Calculated properties

Task: estimate the DFT-r2SCAN result for CsEuCr2O8 (space group P-3m1, no. 164).
Answer: electrons per atom (filled shells, Cs 5p) 6.0, band centre from the valence band top (filled shells, Cs 5p) -5.83 eV, electrons per atom (filled shells, Eu 5d) 1.1, band centre from the valence band top (filled shells, Eu 5d) -2.93 eV, electrons per atom (filled shells, Eu 4f) 6.2 and band centre from the valence band top (filled shells, Eu 4f) -0.79 eV

Task: estimate the DFT-r2SCAN result for the selenium-aluminum pair (SeSi–AlSi) in silicon-I.
Answer: binding energy (positive if they attract) (Al_Si(-1) + Se_Si(+2) → Al_Si–Se_Si(+1)) 1.47 eV and binding energy (positive if they attract) (Al_Si(-1) + Se_Si(+1) → Al_Si–Se_Si(0)) 1.09 eV

Q: What does DFT-r2SCAN give for Zr2GaC (space group R3m, no. 160)?
A: The mean Bader charge (Zr) is 1.61 e, the mean Bader charge (Ga) is -1.03 e and the mean Bader charge (C) is -2.19 e.

Task: estimate the DFT-HSE06 result for scheelite-type barium molybdate (001) (12.6 Å film).
Answer: surface ionization energy 7.98 eV

Task: estimate the DFT-r2SCAN result for Sc4AlC2Sb (space group P-6m2).
Answer: resistivity times mean free path along worst axis 522 ×10⁻¹⁶ Ω m²

Q: What does r2SCAN+rVV10 give for Dy4Tl5 (space group P6_3/mcm, no. 193) (remark: with spin-orbit coupling)?
A: The energy above competing phases is 31 meV/atom.

Task: estimate the DFT-r2SCAN result for Rb2GeF4 (space group Cmcm, no. 63).
Answer: energy above hull 71 meV/atom, cohesive energy 3.95 eV/atom and density 3.55 g/cm³

Q: What does DFT-r2SCAN give for TiSnO4 (space group Cm, no. 8)?
A: The strongest infrared line is 357 cm-1, the strongest infrared line's intensity is 1063 km/mol, the total infrared intensity is 8445 km/mol and the highest polar longitudinal frequency is 811 cm-1.